Computed values

LaNd2Ta3O12 (space group Cmc21) by r2SCAN+rVV10 → cell volume (Z = 4) 957.6 Å³